TiPSe (space group Immm) by HSE06 hybrid DFT => volume of the conventional unit cell (12 atoms) 194.8 Å³
IrPtNiAl3 (space group P4mm) by DFT (PBEsol) => unit cell volume (6 atoms) 79.24 Å³, volume per atom 13.21 Å³
rhombohedral lanthanum aluminate by LAK => conventional cell volume (hexagonal axes, Z = 6) 334.2 Å³, volume per atom 11.14 Å³
SnPbGe2Te6 (space group P312) by r²SCAN+rVV10 => unit cell volume (Z = 1) 333.8 Å³
HfZr3O8 (hafnium zirconium oxide) (space group P2/m) by r2SCAN meta-GGA => cell volume 153.5 Å³, number of atoms in the cell 12
CrF2MnO (space group P-1) by r²SCAN+U => cell volume 126.9 Å³, number of formula units Z 2
RbCrH4 (space group R3m) by r2SCAN meta-GGA => volume of the conventional unit cell (hexagonal axes) 922.3 Å³, number of formula units Z 9
intermetallic Y2NiRh (space group P21/m) by r2SCAN meta-GGA => cell volume V 165.3 Å³, number of formula units Z 2, volume per atom 20.66 Å³
intermetallic Ti4MnRu3 (space group P4/mmm) by r2SCAN meta-GGA => unit cell volume (Z = 1) 115.0 Å³, volume per atom 14.37 Å³
BiOBr (space group Pnma) by r2SCAN meta-GGA => cell volume (Z = 4) 269.3 Å³
beryllium telluride (space group F-43m) by PBEsol, at 300 K with vibrations, on the crystal relaxed again in that => unit cell volume 178.4 Å³, number of atoms in the cell 8
GaAl4P5 (gallium aluminum phosphide) (space group R3m) by PET-OMat-S (machine-learned potential) => cell volume (hexagonal axes) 626.4 Å³, number of formula units Z 3, volume per atom 20.88 Å³